First-principles data

compound  symmetry  case  functional  result
AlB12C2  Cm  -  r2SCAN  electron density of states mass 1.6 m_e; effective density of conduction states at 300 K 5.2e+19 per cm³; distance to the next conduction band of its spin 1.82 eV; hole mass 0.55 m_e; hole density of states mass 1.1 m_e; effective density of valence states at 300 K 2.9e+19 per cm³
AgSe3Te2  Immm  -  r2SCAN+rVV10  field gradient Vzz (Ag) 1.89 ×10²¹ V/m²; field gradient's asymmetry (Ag) 0.55; field gradient Vzz (Te) 24.9 ×10²¹ V/m²; field gradient's asymmetry (Te) 0.27
Rb2TlTb3S6  C2/m  at 0.5 GPa  PBEsol  volume 25.9 Å³ per atom
O6TeW  P21/c  -  r2SCAN+U  volume 12.1 Å³ per atom